Compound; Space group; Method; Result
La₃RuAg₂; Immm; r²SCAN; "energy above hull (E_hull) 116 meV/atom; cohesive energy 4.17 eV atom⁻¹; DOS at EF 0.72 per eV per atom; bare Sommerfeld coefficient 10.20 mJ/(mol K²); calculated density 7.00 g/cm³"
L10 VIr; P4/mmm; PBEsol+DMFT; Sommerfeld coefficient 6.612 mJ/(mol K²)
BiMg₂ScO₆; R3; r²SCAN; "entropy of lattice vibrations at 50 K 7 J/(mol K); entropy of lattice vibrations at 100 K 31 J/(mol K); entropy of lattice vibrations at 200 K 102 J/(mol K); entropy of lattice vibrations at 298 K 170 J/(mol K); entropy of lattice vibrations at 600 K 320 J/(mol K); entropy of lattice vibrations at 1000 K 442 J/(mol K)"
TiVC; P4/nmm; PBEsol+DMFT; Sommerfeld coefficient 7.737 mJ/(mol K²)
MoSiC₂; Pmn2₁; PBEsol+DMFT; Sommerfeld coefficient 7.316 mJ/(mol K²)
La₆Fe₉Al₄As; I4/mcm; r²SCAN; "energy above hull (E_hull) 53 meV/atom; cohesive energy 4.46 eV atom⁻¹; DOS at EF 0.80 per eV per atom; bare Sommerfeld coefficient 38.0 mJ/(mol K²); calculated density 6.22 g/cm³"
Zr₄FePdP₂; Pm; PBEsol+DMFT; Sommerfeld coefficient 17.960 mJ/(mol K²)
TiW2Re4; I4mm; PBEsol+DMFT; Sommerfeld coefficient 13.671 mJ/(mol K²)